First-principles data

According to r²SCAN with HSE06 band edges, O vacancy in BaLa2O4 (Fd-3m) (remark: further charges may be stable) has a transition level above valence band (+2/+1) of 2.66 eV, a transition level below conduction band (+2/+1) of 2.18 eV, a transition level above valence band (+1/0) of 4.02 eV and a transition level below conduction band (+1/0) of 0.82 eV.

According to DFT (r2SCAN), Sc$_{4}$PtZn$_{3}$ (Pmmm, orthorhombic) has an interband ε2 (3 eV) of 9.5 and an interband ε2 (5 eV) of 10.

At the DFT (LDA) level, Hg$_{2}$OTe (Cm, monoclinic) (remark: doubtful: it includes the strain energy of another functional's geometry) shows a formation energy of -0.21 eV/atom.

According to DFT (r2SCAN), SrAu$_{3}$ (Pmmm, orthorhombic) has a permittivity at 633 nm (ε1) of -7.1 and a permittivity at 633 nm (ε2) of 15.

At the hybrid DFT (HSE06) level, Mg2Co3CuO8 (R3m) shows a calculated widest gap near the Fermi level of 2.013 eV, a calculated gap between filled and empty levels of 1.076 eV and a largest spin moment on one atom of 0.804 μB.

At the DFT-PBEsol level, YTiO (P4/nmm) shows a density of states within about 0.2 eV of the Fermi level of 0.917 states/eV per atom.

According to r²SCAN+U shifted to the HSE06 gap, Na6CoCl8 (R-3m) has an onset of direct absorption at 10 per μm of 5.91 eV, a direct absorption at 589 nm of 0.00 per μm and an efficiency of an ideal solar cell 0.5 μm thick by direct absorption of 0.0 %.

At the DFT (r2SCAN) level, a (101) slab of MgAlF$_{5}$ (Immm, orthorhombic) (outermost layer half a layer of AlF$_{2}$, subsurface F) shows an empty surface states below conduction bottom of 0.40 eV and a tensile surface stress averaged over directions of 0.7 N/m.

According to DFT-PBEsol, VNi7 (Fm-3m) has a net magnetic moment of 0.16 μB/atom.

According to DFT (r2SCAN), Nb$_{5}$Rh$_{4}$Cu (P4/mmm, tetragonal) has a width of hyperbolic range of 0.00 eV and a mean interband ε2 from 800 to 2500 nm of 41.

According to r²SCAN+rVV10, Pnma Ni2Si(100) on P21/c BaO2H2(001) has a shortest distance across of 2.00 Å and an interface dipole of 3.12 eV.

At the DFT (r2SCAN) level, PdPt$_{2}$Bi$_{2}$ (R$\bar{3}$m, rhombohedral) shows a volume of 21.4 Å³/atom.